crystal	space group	method	result
Tl2HgNpBr6	R3	r2SCAN+rVV10 shifted to the HSE06 gap	refractive index at 589 nm (across c) 2.07; refractive index at 589 nm (along c) 2.18
Ra2YNbO6	Fm-3m	r2SCAN shifted to the HSE06 gap	refractive index at long wavelengths 2.07; electronic permittivity 4.28; refractive index at 589 nm 2.12; Abbe number 32; onset of direct absorption at 1 per μm 4.75 eV; theoretical onset above band gap 0.27 eV